Calculated properties

With r2SCAN+U, we obtain for Li2MnCl5 [Cm] a ΔE_hull of 37 meV/atom and a crystal density of 2.18 g/cc.
Calculations on K2AgYbCl6 [#166] with r2SCAN+rVV10 yield a ΔE_hull of 53 meV/atom, a cohesive energy per atom of 3.53 eV/atom, a crystal density of 3.35 g/cc and a formation energy with SOC of -2.026 eV/atom.
With r2SCAN+rVV10, we obtain for Na3SbSe3 [#198] a ΔE_hull of 0.0 meV/atom, a cohesive energy per atom of 3.03 eV/atom, a crystal density of 4.00 g/cc and a formation energy with SOC of -0.985 eV/atom.
With r2SCAN+U, we obtain for ZnMoF5 [#14] a ΔE_hull of 67 meV/atom and a crystal density of 4.46 g/cc.